{"compound": "SrGa2Ge2", "space_group": "#164", "method": "r²SCAN", "magnetic moment per formula unit [μB]": 0.00}
{"compound": "LaIrSi3", "space_group": "#107", "method": "GGA-PBE", "magnetic moment per formula unit [μB]": 0.00}
{"compound": "ZrMn4Si2", "space_group": "#136", "method": "r²SCAN", "magnetic moment per formula unit [μB]": 0.00}
{"compound": "Ba2VO4", "space_group": "I4/mmm", "method": "r²SCAN+SOC", "remark": "other calculations of this phase find no net moment", "magnetic moment per formula unit [μB]": 1.00}
{"compound": "hexagonal Ce2O3", "method": "r²SCAN", "magnetic moment per formula unit [μB]": 0.00}
{"compound": "PbHBr", "space_group": "#129", "method": "r²SCAN+rVV10", "magnetic moment per formula unit [μB]": 0.00}
{"compound": "Y2CoVN4", "space_group": "#4", "method": "r²SCAN", "magnetic moment per formula unit [μB]": 0.00}
{"compound": "Y5Zr3N8", "space_group": "R-3m", "method": "r²SCAN+rVV10", "magnetic moment per formula unit [μB]": 0.00}
{"compound": "SrCa3V2O9", "space_group": "#164", "method": "PBE+U", "magnetic moment per formula unit [μB]": 0.00}
{"compound": "Ni3AgCu2", "space_group": "#156", "method": "r²SCAN", "remark": "another spin order may be lower", "magnetic moment per formula unit [μB]": 1.70}
{"compound": "Bi23MoAs8Te24", "space_group": "#1", "method": "r²SCAN+rVV10", "remark": "the magnetic order is undecided", "magnetic moment per formula unit [μB]": 2.98}
{"compound": "MnNiZn2", "space_group": "#123", "method": "DFT-LDA", "remark": "another spin order may be lower", "magnetic moment per formula unit [μB]": 2.44}
{"compound": "Sc3AsTe3", "space_group": "#214", "method": "r²SCAN", "magnetic moment per formula unit [μB]": 0.00}
{"compound": "Ca2CrH6", "space_group": "#225", "method": "r²SCAN", "magnetic moment per formula unit [μB]": 2.00}
{"compound": "TlAlO2", "space_group": "#46", "method": "HSE", "magnetic moment per formula unit [μB]": 0.00}
{"compound": "Cu3ScSe3", "space_group": "#162", "method": "r²SCAN", "magnetic moment per formula unit [μB]": 0.00}
{"compound": "UPtAs", "space_group": "P63/mmc", "method": "r²SCAN", "magnetic moment per formula unit [μB]": 0.00}
{"compound": "YCoCu", "space_group": "#74", "method": "DFT-LDA", "magnetic moment per formula unit [μB]": 0.31}
{"compound": "NiPt(CN)6", "space_group": "#225", "method": "r²SCAN", "magnetic moment per formula unit [μB]": 0.00}
{"compound": "WCo2", "space_group": "#164", "method": "GGA-PBE", "remark": "another spin order may be lower", "magnetic moment per formula unit [μB]": 2.34}
{"compound": "In2O", "space_group": "#164", "method": "HSE", "magnetic moment per formula unit [μB]": 0.00}
{"compound": "Rb2HgO2", "space_group": "#132", "method": "r²SCAN+rVV10", "magnetic moment per formula unit [μB]": 0.00}
{"compound": "CsIn(CO3)2", "space_group": "R-3", "method": "HSE", "magnetic moment per formula unit [μB]": 0.00}
{"compound": "NbVCo2Ge2", "space_group": "#6", "method": "r²SCAN", "magnetic moment per formula unit [μB]": 0.00}
{"compound": "Mn3ZnC", "space_group": "Pm-3m", "method": "mBEEF", "magnetic moment per formula unit [μB]": 10.05}
{"compound": "YMn6Sn6", "space_group": "#191", "method": "GGA-PBE", "magnetic moment per formula unit [μB]": 12.93}
{"compound": "orthorhombic MgGeN2", "space_group": "#33", "method": "r²SCANh", "magnetic moment per formula unit [μB]": 0.00}
{"compound": "spinel ZnCr2S4", "method": "RPBE", "remark": "in its own antiferromagnetic order", "magnetic moment per formula unit [μB]": 0.00}
{"compound": "In2VBr6", "space_group": "#146", "method": "r²SCAN+U+rVV10", "magnetic moment per formula unit [μB]": 0.00}
{"compound": "CoAgAl", "space_group": "#156", "method": "GGA-PBE", "remark": "another spin order may be lower", "magnetic moment per formula unit [μB]": 1.10}
{"compound": "CoPd3Bi4", "space_group": "Cmc21", "method": "GGA-PBE", "magnetic moment per formula unit [μB]": 0.00}
{"compound": "RuCoNi2", "space_group": "#8", "method": "GGA-PBEsol", "remark": "another spin order may be lower", "magnetic moment per formula unit [μB]": 2.13}